Computed values

r2SCAN+rVV10 predicts that C7H11NO4S (P-1) has a distance to the next valence band of 0.16 eV.